DFT results

Formula; Symmetry; Method; Remark; Result
monoclinic ZrSe2; P2_1/m; DFT (PBEsol); -; "unit cell volume 135.0 Å³; number of formula units Z 2; volume per atom 22.50 Å³"
monoclinic Ag2Ba3P4; C2/m; DFT (PBEsol); -; "volume of the conventional unit cell (18 atoms) 435.0 Å³; volume per atom 24.17 Å³"
hexagonal Al2Ti6P; P-62m; DFT (r2SCAN); -; cell volume (Z = 1) 145.8 Å³
PbS2; P4/nmm; hybrid DFT (HSE06); -; conventional cell volume (Z = 2) 134.2 Å³
monoclinic C28H14O6; P2_1/c; rVV10; -; cell volume V (Z = 2) 933.8 Å³
orthorhombic Al5InSbAs5; Pmm2; MACE-MPA-0 (machine-learned potential); -; conventional cell volume (Z = 1) 301.9 Å³
tetragonal HfCaO3; P4mm; DFT (r2SCAN); -; unit cell volume (Z = 1) 69.15 Å³
ZrPtSi4; Amm2; DFT (PBEsol); -; unit cell volume (12 atoms) 182.8 Å³
VGe; P213; optB88-vdW; -; unit-cell volume (8 atoms) 118.3 Å³
tetragonal SnZnSb2; I-42d; BLYP; -; "volume of the conventional unit cell 559.7 Å³; number of atoms in the cell 16"
orthorhombic Rb2SiP2; Ibam; r²SCAN+rVV10; -; unit-cell volume (Z = 4) 583.4 Å³
monoclinic AlScY6N8; P2/m; DFT (PBEsol); -; "volume of the conventional unit cell 211.1 Å³; number of formula units Z 1"
NiAlAsSe; P3m1; r²SCAN+rVV10; -; "conventional cell volume 152.1 Å³; number of formula units Z 2"
hexagonal TaTlSe4; P-6m2; r²SCAN+D3(BJ); -; unit cell volume (6 atoms) 145.2 Å³
trigonal Zn5MgO6; P31m; DFT (PBE); -; cell volume V (Z = 1) 148.4 Å³
monoclinic Pt8La2CaSr; C2/m; vdW-DF2; -; unit cell volume (24 atoms) 602.2 Å³
hexagonal SnKAs; P6_3mc; r²SCAN+rVV10; -; "unit cell volume 185.9 Å³; number of atoms in the cell 6"
tetragonal AgCrNb2; P4/mmm; MACE-MPA-0 (machine-learned potential); -; "unit cell volume 66.03 Å³; number of atoms in the cell 4; volume per atom 16.51 Å³"
monoclinic Ni2Sr5; C2/c; DFT (r2SCAN); -; "unit-cell volume 1002 Å³; number of atoms in the cell 28"
monoclinic Ta3AsP2; Cm; MACE-MPA-0 (machine-learned potential); -; "unit cell volume 387.4 Å³; number of atoms in the cell 24"
orthorhombic Al3PAsSb; C222_1; mBEEF; -; "unit cell volume 573.5 Å³; number of formula units Z 4; volume per atom 23.90 Å³"
trigonal Al19Co8Li9; P-31m; DFT (r2SCAN); -; unit-cell volume (36 atoms) 452.9 Å³
cubic Ga4Pt; Im-3m; DFT (r2SCAN); -; "volume of the unit cell 196.1 Å³; number of formula units Z 2"
Sc6Sn2N; Fm-3m; DFT (PBEsol); -; "cell volume 700.6 Å³; number of atoms in the cell 36; volume per atom 19.46 Å³"
Nb4Li3; P6/mmm; PET-OMat-S (machine-learned potential); -; unit cell volume (Z = 1) 115.9 Å³
BeAlSiO4(OH); P21/c; MS2; -; "unit cell volume 311.4 Å³; number of atoms in the cell 36"
wolframite-type ScTaO4; P2/c; r²SCAN+D3(BJ); -; conventional cell volume (Z = 2) 138.6 Å³
monoclinic Ga2MgLi; P2/m; DFT (r2SCAN); doubtful; conventional cell volume (12 atoms) 202.4 Å³
rock-salt BaTe; Fm-3m; DFT (PBEsol); -; cell volume (Z = 4) 334.7 Å³
YBC; Cmcm; DFT (r2SCAN); -; "unit cell volume 156.0 Å³; number of formula units Z 4; volume per atom 13.00 Å³"
CaZn2P2; C2/m; DFT (r2SCAN); -; "unit cell volume 190.0 Å³; number of atoms in the cell 10"
hexagonal ZrSi2; P6_222; r²SCAN+SOC; -; "unit cell volume 149.5 Å³; number of atoms in the cell 9"